{"compound": "CdAl4P4Se", "space_group": "R3m", "method": "DFT-r2SCAN", "unit cell volume (hexagonal axes, 30 atoms) [Å³]": 654.9, "volume per atom [Å³]": 21.83}
{"compound": "La2YGaO6 (lanthanum yttrium gallium oxide)", "space_group": "R-3", "method": "DFT-r2SCAN", "unit cell volume (hexagonal axes, Z = 3) [Å³]": 406.5}
{"compound": "Ba5Cr5O14", "space_group": "C2/m", "method": "PBE+U", "unit cell volume [Å³]": 706.1, "number of formula units Z": 2}
{"compound": "ZnZr8N4 (zinc zirconium nitride)", "space_group": "I4/m", "method": "DFT-r2SCAN", "unit cell volume [Å³]": 421.5, "number of atoms in the cell": 26}
{"compound": "Co2ZnSi (cobalt zinc silicide)", "space_group": "Cmmm", "method": "DFT (LDA)", "unit cell volume (8 atoms) [Å³]": 84.05}
{"compound": "PbZn4Te5 (lead zinc telluride)", "space_group": "Imm2", "method": "SG4", "unit cell volume [Å³]": 614.5, "number of formula units Z": 2, "volume per atom [Å³]": 30.72}
{"compound": "intermetallic BaAu3In3", "space_group": "Pmmn", "method": "r2SCAN+D3(BJ)-ATM", "unit cell volume [Å³]": 335.2, "number of atoms in the cell": 14}
{"compound": "K3TlO3", "space_group": "C2/m", "method": "DFT-r2SCAN", "unit cell volume [Å³]": 567.8, "number of atoms in the cell": 28}